DFT results

compound & symmetry & functional & result \\
\hline
AgYTe$_2$(101)/InP(111)A, coincidence cell 3 & - & r2SCAN+rVV10 & work of interfacial separation 1.01 J/m^2; shortest film–substrate distance 2.48 Å; interface dipole Δ 0.222 eV \\
CaY2Se4 & Pnma & r2SCAN+rVV10 shifted to the HSE06 gap & calculated absorption onset energy minus bandgap 0.80 eV; direct-transition absorption onset at α = 10 × 10⁴ cm⁻¹ 3.40 eV; linear absorption coefficient (direct transitions, 589 nm) 0.018 per μm; maximum theoretical PV efficiency for a 0.5-micrometer-thick absorber (direct absorption only) 7.4 % \\